Computed values

TPSS run on ZnSe [Fm-3m], +3% biaxial strain in the (001) plane, other dimensions held finished: N(E) within ~0.2 eV of E_F = 0.342 states/eV per atom, Fermi velocity averaged over the Fermi surface = 4.185 10⁵ m/s, total energy per atom referenced to zero strain = 7.065 meV per atom, average in-plane stress (σ_xx + σ_yy)/2 (tensile > 0) = 4.616 GPa
r²SCAN run on tetragonal Ga4PtPd3Ca2 [P-4m2, no. 115] finished: average Bader volume of Ca = 13.8 Å³, average Bader volume of Pd = 22.9 Å³, average Bader volume of Pt = 24.2 Å³, average Bader volume of Ga = 16.4 Å³
r2SCAN+rVV10 run on monoclinic ZnTlLiBr4 [P2_1/m, no. 11] finished: theoretical min. direct gap (incl. SOC) = 3.77 eV
r²SCAN run on monoclinic Pt3Pd2Ni4 [C2/m, no. 12] finished: plasma energy = 4.77 eV, Fermi velocity v_F (rms) = 3.19 ×10⁵ m/s, ρ·λ = 9.09 ×10⁻¹⁶ Ω m², ω_p,min = 4.46 eV, max. plasma freq. = 4.97 eV, ρλ product along the best axis = 8.76 ×10⁻¹⁶ Ω m²
r2SCAN+rVV10 run on P63/mmc Pt2Si3(0001) on Cmcm YSi(111) finished: separation work = 2.59 J/m2, shortest distance across the interface = 2.32 Å, Φ(film) − Φ(substrate) = 0.953 eV
r2SCAN+U run on orthorhombic TaPuCsO6 [Imma, no. 74] finished: shortest Ta–O bond length = 1.95 Å, shortest Pu–O bond length = 2.04 Å, shortest Cs–O bond length = 3.29 Å
HSE06 run on rhombohedral IrCaSr3O6 [R-3c, no. 167] finished: high-frequency dielectric constant = 4.17, refr. index = 2.04, optical birefringence = 0.051, below-gap reflectance = 0.117, electronic contribution to the polarizability = 19.3 Å³ per formula unit
r2SCAN shifted to the HSE06 gap run on monoclinic NpMgS3 [P2_1/m, no. 11] finished: refractive index at 589 nm at 19° to the c axis = 2.53, refractive index at 589 nm for light polarized at 22° to b = 2.96, refractive index at 589 nm for light polarized at 30° to a = 3.03
PBEsol run on monoclinic C3H9Br2IO [C2/c, no. 15] finished: cell volume per atom = 14.3 Å3/atom
r²SCAN run on rhombohedral Cs2Li2Ge4Ta2O15 [R32, no. 155] finished: cell volume per atom = 15.6 Å3/atom
HSE06+SOC run on monoclinic PdGeSeS2 [C2/m, no. 12], holes finished: Seebeck coefficient (1e+18 cm⁻³ doping, 600 K) = 601 uV/K, Seebeck coefficient (1e+19 cm⁻³ doping, 600 K) = 403 uV/K, Seebeck coefficient (1e+20 cm⁻³ doping, 600 K) = 213 uV/K, Seebeck coefficient (1e+21 cm⁻³ doping, 600 K) = 83 uV/K
r²SCAN run on rhombohedral BiSr3NaO6 [R-3c, no. 167] finished: splitting of the top two valence bands = 0.00 eV
r2SCAN+rVV10 run on SrHgGeSe4 [Ama2], (100) surface, ending in half a plane of Sr over Se finished: average surface stress (f_xx + f_yy)/2 (positive in tension) = -0.2 N/m
PBEsol run on orthorhombic ordered RbLiZn0.5Cd0.5Se2 [C222, no. 21] finished: incompressibility = 26 GPa
r²SCAN run on trigonal Sn12Ag3Hf20Li [P-31m, no. 162] finished: crystallographic density D_x = 11.78 g cm⁻³, signed distance to the hull of all other phases (positive above) = 46 meV per atom, cohesive energy per atom = 5.28 eV per atom, density of states at the Fermi energy = 0.61 per eV per atom
r2SCAN+SOC run on rhombohedral Ni2MnY [R-3m, no. 166] finished: orbital moment per Ni atom (M ∥ a) = 0.007 μB